DFT results

Task: estimate the DFT-HSE06 result for rhombohedral Ca3SnTe4 in R-3m.
Answer: conventional cell volume (hexagonal axes, 24 atoms) 783.1 Å³ and volume per atom 32.63 Å³

Q: What does DFT-PBEsol give for orthorhombic PdPtSn2 in Pmn2_1?
A: The unit cell volume is 152.9 Å³ and the number of atoms in the cell is 8.

Task: estimate the DFT-r2SCAN result for hexagonal MnSb.
Answer: unit cell volume (Z = 2) 86.76 Å³ and volume per atom 21.69 Å³

Q: What does r²SCAN+rVV10 give for triclinic RuIrTaSe6 in P-1?
A: The unit-cell volume (18 atoms) is 389.3 Å³.

Q: What does DFT (LDA) give for tetragonal MgZnO2 in I-42d?
A: The cell volume (32 atoms) is 383.4 Å³.

Task: estimate the SevenNet-0+D3(BJ) (machine-learned potential) result for rutile HfO2 in P4_2/mnm.
Answer: unit cell volume 75.25 Å³ and number of atoms in the cell 6

Task: estimate the PET-OMat-S (machine-learned potential) result for tetragonal Cu2ZnSnS4 in I-4.
Answer: unit cell volume (Z = 2) 325.4 Å³

Q: What does DFT-r2SCAN give for cubic Cr3Co2N in P4_132?
A: The conventional cell volume is 260.6 Å³ and the number of formula units Z is 4.

Task: estimate the DFT-HSE06 result for tetragonal BaPdInSn2 in I4mm.
Answer: cell volume V (10 atoms) 271.9 Å³ and volume per atom 27.19 Å³

Task: estimate the DFT-PBEsol result for HfRuAl2 in I-4m2.
Answer: unit-cell volume (8 atoms) 123.7 Å³

Q: What does rev-vdW-DF2 give for Mo2SSe3 in Imm2?
A: The volume of the conventional unit cell (24 atoms) is 476.2 Å³.

Task: estimate the DFT-PBEsol result for trigonal RbLiHfF6 in P312.
Answer: cell volume V 152.2 Å³ and number of atoms in the cell 9

Task: estimate the DFT-PBE result for tetragonal Sc3In2N5 in I4/mmm.
Answer: unit cell volume 242.4 Å³, number of formula units Z 2 and volume per atom 12.12 Å³

Task: estimate the PET-MAD-S 1.6 (machine-learned potential) result for vacancy-ordered double perovskite Rb2TiCl6.
Answer: conventional cell volume 1004 Å³ and number of atoms in the cell 36

Task: estimate the DFT-PBEsol result for Pb2ZnWO6 in Fm-3m.
Answer: cell volume V (40 atoms) 508.0 Å³

Task: estimate the DFT-r2SCAN result for Ni3In2S2 in R-3m.
Answer: volume of the conventional unit cell (hexagonal axes) 339.8 Å³, number of formula units Z 3 and volume per atom 16.18 Å³